Q: What does PBE+U give for SVO4F in Pnma (remark: another spin order may be lower)?
A: The total magnetic moment per formula unit is 2.00 Bohr magnetons.

Q: What does r²SCAN give for monoclinic Ag24NiP23S24 in Cm, no. 8?
A: The magnetic moment is 0.00 μB/formula unit.

Task: estimate the r²SCAN result for cubic magnesium ruthenium hydride Mg2RuH6 in Fm-3m, no. 225.
Answer: total spin moment 0.00 μB/formula unit

Task: estimate the r²SCAN result for tetragonal CoPt intermetallic in I4_1/amd, no. 141.
Answer: magnetic moment per formula unit 2.41 μB

Task: estimate the GGA-PBE result for tetragonal tantalum tungsten molybdenum nitride Ta5W3Mo4N4 in P4mm, no. 99.
Answer: net moment per formula unit 0.00 μB

Task: estimate the r2SCAN+rVV10 result for LaY2SnPo2 in P-3m1.
Answer: total magnetic moment per formula unit 0.00 Bohr magnetons

Q: What does r2SCAN+rVV10 give for orthorhombic YSe2F in Pmmm, no. 47?
A: The magnetic moment is 0.00 μB/formula unit.

Q: What does r2SCAN+U give for monoclinic iron titanium oxide Fe4Ti2O9 in Cc, no. 9?
A: The total magnetic moment per formula unit is 0.00 Bohr magnetons.